1. BiMnS2Cl [Pnma]: HSE06 calculated smallest valence-to-conduction band separation at the same k-point 2.89 eV
2. Ba₂AuN [R-3m, no. 166]: r²SCAN+rVV10 calculated smallest valence-to-conduction band separation at the same k-point 0.70 eV, calculated band gap with SOC 0.63 eV
3. MgAlO(PO4) [P21/c]: r2SCAN calculated smallest valence-to-conduction band separation at the same k-point 5.96 eV
4. MnHf₂O₅ [Cmcm, no. 63]: HSE06 calculated smallest valence-to-conduction band separation at the same k-point 4.65 eV, density ρ 7.43 g/cc, energy above the convex hull of competing phases 20 meV per atom